crystal	symmetry	theory	volume of the unit cell [Å³]	number of atoms in the cell
AgRhF₆	Fm-3m	r²SCAN	586.2	32